Q: What does r²SCAN give for Ti3WN6 (P2/m)?
A: The crystallographic density D_x is 5.87 g cm⁻³, the cohesive energy E_c is 6.36 eV atom⁻¹ and the N(E_F) is 0.15 per eV per atom.

Task: estimate the r²SCAN result for Pd4Ge (Cmmm).
Answer: Fermi-level DOS projected onto Pd 4d orbitals (per eV per Pd atom) 0.29, Fermi-level DOS projected onto Ge 4s orbitals (per eV per Ge atom) 0.10 and Fermi-level DOS projected onto Ge 4p orbitals (per eV per Ge atom) 0.29

Q: What does r2SCAN shifted to the HSE06 gap give for trigonal LiPdAlF6 (P-31c, #163)?
A: The ordinary index n_o at 589 nm (E ⊥ c) is 1.54 and the refractive index along the c axis at 589 nm is 1.55.

Q: What does r²SCAN give for triclinic Cm3Os2O10 (P-1, #2)?
A: The ΔH_f is -2.38 eV atom⁻¹.

Task: estimate the r2SCAN+rVV10 and r2SCAN result for rhombohedral Y4AgBiS8 (R3m, #160) (remark: signs depend on the cell's orientation).
Answer: piezoelectric coefficient d15 4.3 pC/N, piezoelectric coefficient d22 1.4 pC/N, piezoelectric coefficient d31 -0.7 pC/N and piezoelectric coefficient d33 4.4 pC/N

Task: estimate the r²SCAN result for rhombohedral MgCu4P2 (R-3m, #166).
Answer: C11 184 GPa, C12 119 GPa, C13 64.7 GPa, C33 131 GPa, C44 9.7 GPa and C14 11.7 GPa

Q: What does r²SCAN give for orthorhombic Ba3WO5Cl2 (Cmcm, #63)?
A: The average QTAIM atomic volume of Ba is 25.7 Å³, the average QTAIM atomic volume of W is 10.0 Å³, the average QTAIM atomic volume of O is 15.8 Å³ and the average QTAIM atomic volume of Cl is 32.7 Å³.

Q: What does HSE06+BSE give for triclinic CuAgN2C2O2 (P-1, #2) (remark: doubtful: the result may have an error that comes from the set-up or the analysis)?
A: The E_b (lowest direct exciton) is 0.479 eV.

Task: estimate the r²SCAN result for hexagonal Ca3AgGa3Ge2 (P-62m, #189).
Answer: C11 104 GPa, C12 36.7 GPa, C13 31.2 GPa, C33 134 GPa and C44 51.8 GPa

Q: What does r²SCAN give for tetragonal Y2TiPt3Ga4 (P-4m2, #115)?
A: The free-carrier plasma frequency is 4.14 eV, the RMS Fermi velocity is 4.37 ×10⁵ m/s, the product of electrical resistivity ρ and carrier mean free path λ is 13.9 ×10⁻¹⁶ Ω m², the smallest intraband plasma frequency is 3.01 eV, the max. plasma freq. is 4.60 eV and the ρλ along the most favorable axis is 11.8 ×10⁻¹⁶ Ω m².

Q: What does r²SCAN give for monoclinic KNaLa2V2O8 (P21/m, #11)?
A: The calculated bandgap energy is 0.42 eV.

Q: What does r²SCAN give for hexagonal Zr5Rh3 (P63/mcm, #193)?
A: The shear elastic modulus is 33.9 GPa, the modulus of elasticity is 94.5 GPa, the lateral contraction ratio ν is 0.39, the crystallographic density D_x is 8.26 g cm⁻³, the bulk modulus B is 149 GPa and the A^U is 0.22.